Simulation summary

- Tl2VBr4Cl2 in C2/m: r²SCAN+U+rVV10 cell volume 498.4 Å³, number of atoms in the cell 18
- WVTaC$_2$ in R3m: SCAN cell volume (hexagonal axes, Z = 3) 169.4 Å³, volume per atom 11.29 Å³